* LaAuTl<sub>2</sub> in #139: PBEsol with the coupling to phonons electronic specific heat coefficient γ 10.67 mJ/(mol K²)
* Sn<sub>3</sub>As<sub>2</sub>Te in #164: PBEsol with the coupling to phonons electronic specific heat coefficient γ 11.98 mJ/(mol K²)
* Sc4Tc3Ni in Im-3m: PBEsol with the coupling to phonons electronic specific heat coefficient γ 44.40 mJ/(mol K²)
* KBa<sub>2</sub>Nb<sub>3</sub>O<sub>9</sub> in #164: PBEsol with the coupling to phonons electronic specific heat coefficient γ 7.97 mJ/(mol K²)
* BaPb in #63: PBEsol with the coupling to phonons electronic specific heat coefficient γ 2.02 mJ/(mol K²)